Computed values

Crystal, Symmetry, Method, Result
Sr2Ir3CuAs4, P-4m2, r2SCAN, N_4d(E_F) of Sr in states/(eV·Sr atom) 0.32; N_5d(E_F) of Ir in states/(eV·Ir atom) 0.77; N_3d(E_F) of Cu in states/(eV·Cu atom) 0.22; N_4s(E_F) of As in states/(eV·As atom) 0.040; N_4p(E_F) of As in states/(eV·As atom) 0.39
BiMn2GaS6, P21/m, r2SCAN, N_6s(E_F) of Bi in states/(eV·Bi atom) 0.017; N_6p(E_F) of Bi in states/(eV·Bi atom) 0.048; N_3d(E_F) of Mn in states/(eV·Mn atom) 0.47; N_4s(E_F) of Ga in states/(eV·Ga atom) 0.010; N_4p(E_F) of Ga in states/(eV·Ga atom) 0.027; N_3p(E_F) of S in states/(eV·S atom) 0.31